Computed values

AlIn2B2As5 (#8)
functional: DFT (r2SCAN)
mean bond length at the Al site for 4-fold coordination: 2.446 Å
mean bond length at the In site for 4-fold coordination: 2.603 Å